Computed values

| formula | space group | case | method | result |
|---|---|---|---|---|
| LT-PtTiGe | - | (110)-plane biaxial strain: -1.5% | r2SCAN meta-GGA | E_strain 7.406 meV per atom; average in-plane normal stress (+ tensile, − compressive) -4.632 GPa |
| β-tellurium(VI) oxide | - | ε_[0001] = +1%, uniaxial | MACE-MPA-0 (machine-learned potential) | E_strain 0.613 meV per atom; uniaxial stress (+ tensile, − compressive) 1.634 GPa |
| Zn3S2Te | I-4m2 | (001)-plane biaxial strain: +3.6% | DFT (PBEsol) | E_strain 12.49 meV per atom; average in-plane normal stress (+ tensile, − compressive) 2.648 GPa |
| Fe2PtNi5 | Cmmm | +1.5% biaxial strain in the (001) plane | CHGNet 0.3.0 (machine-learned potential) | E_strain 1.391 meV per atom; average in-plane normal stress (+ tensile, − compressive) 1.165 GPa |